Calculated properties

Q: What does LDA give for Cs₂CdZnP₂ (P6̄m2)?
A: The unit cell volume is 170.3 Å³ and the number of formula units Z is 1.

Q: What does LDA give for CsCl-type TlI?
A: The unit cell volume (2 atoms) is 66.80 Å³ and the volume per atom is 33.40 Å³.

Q: What does r2SCAN give for SrCa2In2As4 (C2/m)?
A: The unit cell volume (18 atoms) is 526.4 Å³.

Task: estimate the r²SCAN+rVV10 result for TiIr2O7 (Cmmm).
Answer: unit cell volume (20 atoms) 249.0 Å³

Q: What does PBEsol give for CaAl₄As₄Se (R3m)?
A: The unit cell volume (hexagonal axes) is 738.6 Å³ and the number of atoms in the cell is 30.

Task: estimate the PBEsol result for Cr (Im3̄m).
Answer: unit cell volume (2 atoms) 22.33 Å³ and volume per atom 11.16 Å³

Task: estimate the r2SCAN result for ZnCd₃Se₄ (Amm2).
Answer: unit cell volume 458.5 Å³, number of atoms in the cell 16 and volume per atom 28.66 Å³

Task: estimate the PET-OMAD-S+D3(BJ) (machine-learned potential) result for Mg₄BrClI₆ (Cm).
Answer: unit cell volume 701.7 Å³, number of formula units Z 2 and volume per atom 29.24 Å³

Q: What does r2SCAN give for Ce₂Sb (I4/mmm)?
A: The unit cell volume (Z = 4) is 373.4 Å³.

Q: What does r2SCAN give for Ba(O₂)₂ (C2)?
A: The unit cell volume (10 atoms) is 154.2 Å³ and the volume per atom is 15.42 Å³.

Task: estimate the r2SCAN result for Ru₂Os₂B₃ (R3m).
Answer: unit cell volume (hexagonal axes) 225.1 Å³, number of atoms in the cell 21 and volume per atom 10.72 Å³

Q: What does r2SCAN give for V₅Ge (P4₂/mmc)?
A: The unit cell volume is 319.2 Å³ and the number of atoms in the cell is 24.

Task: estimate the PBEsol result for YLaRu₂Sn₂ (P4mm).
Answer: unit cell volume (6 atoms) 140.0 Å³

Task: estimate the r2SCAN result for Na₃LaAl₂P₄ (Cm).
Answer: unit cell volume (20 atoms) 453.4 Å³

Q: What does PBEsol give for ReAgF6 (R-3) (remark: doubtful)?
A: The unit cell volume (hexagonal axes) is 383.2 Å³ and the number of formula units Z is 3.

Task: estimate the LAK result for HgMg₃Te₂Se₂ (Cmm2).
Answer: unit cell volume (16 atoms) 502.7 Å³ and volume per atom 31.42 Å³

Q: What does rVV10 give for C₂₀H₁₃Br₂P (P1̄)?
A: The unit cell volume is 822.8 Å³ and the number of atoms in the cell is 72.

Task: estimate the LDA result for CsNa₅As₂ (Immm).
Answer: unit cell volume 488.8 Å³ and number of formula units Z 2

Task: estimate the PET-OMat-S (machine-learned potential) result for Ni₂AuSn (I4/mmm).
Answer: unit cell volume (16 atoms) 237.5 Å³ and volume per atom 14.84 Å³

Q: What does CHGNet 0.3.0 (machine-learned potential) give for Nb2O5 (Pbam) (remark: doubtful: it relaxed to a cell whose proportions differ from the given one's by over 8%)?
A: The unit cell volume is 258.9 Å³ and the number of atoms in the cell is 14.

Q: What does r²SCAN+rVV10 give for Cs₂KP (P6₃/mmc)?
A: The unit cell volume (8 atoms) is 324.2 Å³.

Task: estimate the r2SCAN result for Pd₇In (Fm3̄m).
Answer: unit cell volume (Z = 4) 492.8 Å³

Q: What does HSE06 give for perovskite YRuO₃?
A: The unit cell volume (20 atoms) is 227.2 Å³.

Task: estimate the PBEsol+SOC result for rock-salt YSe (Fm-3m).
Answer: unit cell volume 184.2 Å³ and number of formula units Z 4